{"formula": "La3Mg2Pd3In", "sg": "Ama2", "xc": "DFT (r2SCAN)", "conventional cell volume (Z = 4) [Å³]": 868.0}
{"formula": "Sc3Tl2InTe6", "sg": "C2/m", "xc": "r²SCAN+rVV10", "conventional cell volume (Z = 2) [Å³]": 739.8}
{"formula": "Li3CuO2", "sg": "P42/mcm", "xc": "r²SCANh", "conventional cell volume [Å³]": 109.7, "number of formula units Z": 2, "volume per atom [Å³]": 9.140}
{"formula": "SrMn4O8", "sg": "I4/m", "xc": "DFT (r2SCAN)", "conventional cell volume (Z = 2) [Å³]": 273.8}
{"formula": "LiTlBa2Mg4Mo2O8(PO4)4", "sg": "R3", "xc": "r²SCAN+rVV10", "conventional cell volume (hexagonal axes, 114 atoms) [Å³]": 1424}
{"formula": "LaPtNiSi", "sg": "R3m", "xc": "hybrid DFT (HSE06)", "conventional cell volume (hexagonal axes, Z = 3) [Å³]": 226.9}
{"formula": "rock-salt HgS", "sg": "Fm-3m", "xc": "DFT-PBEsol", "conventional cell volume (8 atoms) [Å³]": 163.3, "volume per atom [Å³]": 20.41}
{"formula": "Sc2MoN4", "sg": "Pmma", "xc": "DFT (r2SCAN)", "conventional cell volume [Å³]": 176.5, "number of atoms in the cell": 14}
{"formula": "Cs12BaI14", "sg": "R-3", "xc": "DFT (r2SCAN)", "conventional cell volume (hexagonal axes) [Å³]": 4065, "number of formula units Z": 3}
{"formula": "In3GaNPAs2", "sg": "Cm", "xc": "DFT-PBEsol", "conventional cell volume (16 atoms) [Å³]": 357.9}
{"formula": "NbMnP", "sg": "Pnma", "xc": "DFT (r2SCAN)", "conventional cell volume (Z = 4) [Å³]": 161.8}
{"formula": "Ag3SCl2", "sg": "Immm", "xc": "vdW-DF-cx", "conventional cell volume [Å³]": 236.1, "number of formula units Z": 2, "volume per atom [Å³]": 19.68}